Simulation summary

Ge2BiSb3Te8 (Pm) was studied in PBEsol, where its unit-cell volume equals 412.4 Å³ and its number of atoms in the cell equals 14.

Ti2PbO5 (Pmmn) was studied in r2SCAN, where its volume of the unit cell (Z = 2) equals 220.0 Å³.

Within PBEsol, ordered CuSn0.5Si0.5O3 (R3) is found to have a unit-cell volume (hexagonal axes, 30 atoms) of 301.6 Å³.

Within BEEF-vdW, L12 Pt3Y (Pm-3m) is found to have a cell volume V (Z = 1) of 71.60 Å³ and a volume per atom of 17.90 Å³.

ZrHf2S4Se2 (Cm) was studied in r2SCAN+D3(BJ), where its cell volume V (Z = 2) equals 422.5 Å³.

Ti4NiRh3 (P4/mmm) was studied in r2SCAN, where its cell volume equals 115.0 Å³ and its number of formula units Z equals 1.

Within PBEsol, KCsAsF6 (P3m1) is found to have a volume of the unit cell of 163.9 Å³, a number of formula units Z of 1 and a volume per atom of 18.21 Å³.

Within MACE-MPA-0 (machine-learned potential), β-Cu2BaS2 is found to have a cell volume (10 atoms) of 197.7 Å³.

Within r2SCAN, Mn2Ca2As2N (I4/mmm) is found to have a conventional cell volume (Z = 2) of 254.9 Å³.

Within r2SCAN+rVV10, Cd3SeS2 (Fdd2) is found to have a cell volume V (Z = 16) of 2506 Å³.

Within r2SCAN, Sc4Zn2In5 (P2/m) is found to have a unit cell volume of 234.7 Å³, a number of atoms in the cell of 11 and a volume per atom of 21.34 Å³.

Within LDA, Ga2Pb2Te5 (P-3m1) is found to have a cell volume (Z = 1) of 257.6 Å³.

Within PET-OMAD-S (machine-learned potential), Zr5TiC6 (C2/m) is found to have a unit-cell volume (24 atoms) of 294.7 Å³.

Within OFR2, CuSi2 (Fm-3m) is found to have a unit cell volume of 176.0 Å³, a number of formula units Z of 4 and a volume per atom of 14.67 Å³.

Ag6HfY (P4mm) was studied in r2SCAN, where its unit cell volume (8 atoms) equals 154.0 Å³.

Within PBEsol, Y2GaTe (Cmcm) is found to have a cell volume V of 407.6 Å³, a number of formula units Z of 4 and a volume per atom of 25.47 Å³.